Computed values

Compound & Symmetry & Functional & Result \\
\hline
ThRaBr6 & C2/c, No. 15 & r2SCAN+rVV10 & cell volume (Z = 4) 1195 Å³; volume per atom 37.35 Å³ \\
AlCu & P3m1 & PBE & volume of the conventional unit cell (Z = 3) 83.62 Å³ \\
ZnInScN & Cmcm, No. 63 & r²SCAN & conventional cell volume (Z = 4) 271.1 Å³ \\
Ti2HfB4 & Immm, No. 71 & PBEsol & unit cell volume 142.0 Å³; number of formula units Z 2; volume per atom 10.14 Å³ \\
Lu2Ni3Si5 & Ibam & PBE & unit cell volume (Z = 4) 585.2 Å³ \\
GaRh3 & Pm-3m, No. 221 & r2SCAN+SOC & cell volume V (4 atoms) 55.17 Å³ \\
BeAg2Br4 & I-42m, No. 121 & r2SCAN+rVV10 & volume of the unit cell 393.3 Å³; number of atoms in the cell 14 \\
Ga2TeSSe & Cc, No. 9 & PBEsol & cell volume 563.0 Å³; number of formula units Z 4 \\
Sn4ZrHf3S16 & P2/m, No. 10 & r²SCAN & unit cell volume 566.0 Å³; number of formula units Z 1 \\
SrNaAs & P-62m, No. 189 & PBEsol & conventional cell volume 238.5 Å³; number of formula units Z 3 \\
BiSbTe2I2 & Pm, No. 6 & rVV10 & cell volume 229.1 Å³; number of formula units Z 1 \\
TaZrC2 & R-3m, No. 166 & PBE & unit cell volume (hexagonal axes) 144.6 Å³; number of formula units Z 3; volume per atom 12.05 Å³ \\
Ba2O & R-3m, No. 166 & r2SCAN+rVV10 & cell volume V (hexagonal axes, 9 atoms) 291.9 Å³; volume per atom 32.43 Å³ \\
AlPt2Y6 & Immm, No. 71 & r²SCAN & unit cell volume 949.3 Å³; number of atoms in the cell 36 \\
4H-SiC & P63mc & r²SCAN & unit cell volume 82.59 Å³; number of formula units Z 4 \\
wurtzite InN & P63mc & PBE & volume of the unit cell 64.41 Å³; number of atoms in the cell 4 \\